DFT (PBEsol) run on In2TlAlSbAs3 (No. 8) finished: unit-cell volume = 459.4 Å³, number of atoms in the cell = 16
DFT (PBE) run on Cd2MgSSe2 (I-4m2) finished: unit-cell volume = 330.1 Å³, number of atoms in the cell = 12
r2SCAN meta-GGA run on In6O (indium oxide) (No. 166) finished: unit-cell volume (hexagonal axes) = 1285 Å³, number of formula units Z = 6
MACE-MPA-0 (machine-learned potential) run on LaLuCu2O5 (lanthanum lutetium copper oxide) (No. 8) finished: unit-cell volume = 235.8 Å³, number of atoms in the cell = 18, volume per atom = 13.10 Å³
DFT (PBE) run on TaSbSe5 (No. 63) finished: unit-cell volume (28 atoms) = 1336 Å³
DFT (PBEsol) run on In3BSb4 (No. 215) finished: unit-cell volume (Z = 1) = 238.0 Å³
revPBE+D3 run on Ag2PdO2 (silver palladium oxide) (No. 71) finished: unit-cell volume (Z = 2) = 134.6 Å³, volume per atom = 13.46 Å³
r2SCAN meta-GGA run on FeB-type thorium monosilicide finished: unit-cell volume (Z = 4) = 195.1 Å³
OFR2 run on zinc-blende CdTe (F-43m) finished: unit-cell volume (Z = 4) = 273.9 Å³
rev-vdW-DF2 run on HfSnPtS6 (P3m1) finished: unit-cell volume (9 atoms) = 190.6 Å³
PET-OMAD-S+D3(BJ) (machine-learned potential) run on theta-alumina finished: unit-cell volume = 185.6 Å³, number of atoms in the cell = 20
r2SCAN+rVV10 run on uranyl metavanadate (No. 50) finished: unit-cell volume = 559.7 Å³, number of atoms in the cell = 44
HSE06 hybrid DFT run on LiAgAl2Se4 (lithium silver aluminum selenide) (No. 121) finished: unit-cell volume (Z = 2) = 379.9 Å³
r2SCAN, at 300 K with vibrations run on o-Fe7C3 (No. 62) finished: unit-cell volume (Z = 4) = 369.6 Å³
optPBE-vdW run on Ba2HfS4 (I4/mmm) finished: unit-cell volume = 390.3 Å³, number of formula units Z = 2
DFT-LDA run on Si7Ge (No. 215) finished: unit-cell volume (8 atoms) = 158.5 Å³
r2SCAN meta-GGA run on KTaSe3 (potassium tantalum selenide) (No. 14) finished: unit-cell volume (20 atoms) = 573.2 Å³
r2SCAN+rVV10 run on Zr2AsSe2 (No. 166) finished: unit-cell volume (hexagonal axes, 15 atoms) = 349.5 Å³
Stillinger-Weber (force field) run on CdZn3Se3Te (No. 8) finished: unit-cell volume = 405.5 Å³, number of formula units Z = 2
HSE06 hybrid DFT run on CdSnO3 (R-3c) finished: unit-cell volume (hexagonal axes, Z = 6) = 370.2 Å³
DFT (PBE) run on GeInGaS4 (No. 119) finished: unit-cell volume = 290.2 Å³, number of formula units Z = 2
r2SCAN+D4 run on Ba6Au3Sb2As (No. 71) finished: unit-cell volume (24 atoms) = 806.3 Å³
optPBE-vdW run on PbCd3Se3Te (No. 25) finished: unit-cell volume (8 atoms) = 274.7 Å³
PET-MAD-S 1.6 (machine-learned potential) run on Y2Se2HI (No. 25) finished: unit-cell volume = 149.3 Å³, number of formula units Z = 1, volume per atom = 24.88 Å³
optB86b-vdW run on trichromium silicide (No. 225) finished: unit-cell volume (Z = 4) = 182.3 Å³, volume per atom = 11.40 Å³
r2SCAN meta-GGA run on K2LiYSb2 (P-4m2) finished: unit-cell volume = 205.6 Å³, number of formula units Z = 1
r2SCAN meta-GGA run on VPd2NiGe2 (vanadium palladium nickel germanide) (No. 11) finished: unit-cell volume = 169.0 Å³, number of atoms in the cell = 12, volume per atom = 14.08 Å³
MACE-MPA-0 (machine-learned potential) run on TaVCu6Zn4 (I4/mmm) finished: unit-cell volume (24 atoms) = 317.8 Å³
DFT (PBEsol) run on Co-Pd-Pt compound Co2Pd2Pt3 (No. 44) finished: unit-cell volume = 193.2 Å³, number of atoms in the cell = 14
DFT (PBE) run on cubic barium fluoride (No. 225) finished: unit-cell volume (12 atoms) = 246.2 Å³
r2SCAN meta-GGA run on LaCrTeO6 (No. 163) finished: unit-cell volume (18 atoms) = 240.8 Å³
r2SCAN meta-GGA run on BaCuInF7 (C2/c) finished: unit-cell volume (40 atoms) = 569.6 Å³